## Bi4Fe2O9 in R3
r2SCAN+rVV10 results
E(lowest collinear) − E(noncollinear): 2.8 meV per magnetic atom
energy gain of noncollinear order at fixed geometry: 5.7 meV per magnetic atom
stabilization energy of the most stable spin configuration found, collinear or not, relative to the trial's own configuration: 2.8 meV per magnetic atom
energy of the FM state above the lowest magnetic order (collinear or noncollinear): 266 meV per magnetic atom